{"compound": "BRh6Sn4", "space_group": "P6_3/mmc", "method": "DFT-r2SCAN", "remark": "has imaginary modes; without LO-TO splitting", "highest optical phonon frequency at Γ [cm-1]": 641}
{"compound": "ordered MgSe0.75S0.25", "space_group": "Pm-3m", "system": "conduction-band electrons", "method": "r²SCAN + spin-orbit coupling", "S at carrier concentration 1e+18 cm⁻³ and T = 600 K [μV/K]": -468, "S at carrier concentration 1e+19 cm⁻³ and T = 600 K [μV/K]": -279, "S at carrier concentration 1e+20 cm⁻³ and T = 600 K [μV/K]": -138}
{"compound": "1L-WSSe/1L-MoS2", "method": "r²SCAN+rVV10 with HSE06 band edges", "conduction band offset ΔEc (positive if lower in the bottom layer) [eV]": 0.810}
{"compound": "BaS3Sn", "space_group": "Pnma", "method": "HSEsol", "calculated electronic band gap [eV]": 1.73}
{"compound": "ordered Cs0.5Li0.5LaO2", "space_group": "Cmcm", "method": "DFT-r2SCAN", "Pugh ratio (K/G)": 2.23, "P-wave velocity VP [km/s]": 4.73, "vt [km/s]": 2.51, "Debye velocity [km/s]": 2.80, "TD [K]": 320, "minimum lattice thermal conductivity κ_min [W/(m·K)]": 0.80}
{"compound": "Sc3Si2Zn4(10-10) slab", "space_group": "P-62m", "system": "16.7 Å thick film", "method": "DFT-r2SCAN", "work function Φ [eV]": 3.38}
{"compound": "Ca2Cr2O7", "space_group": "C2/m", "method": "r²SCAN + spin-orbit coupling", "Cr orbital moment for magnetization along the b axis [μB]": -0.022, "orbital magnetic moment of chromium with spins along [0.34 0 1] [μB]": -0.022}
{"compound": "NaNiPu2S4", "space_group": "Cmcm", "method": "DFT-HSE06", "calculated electronic band gap [eV]": 0.00}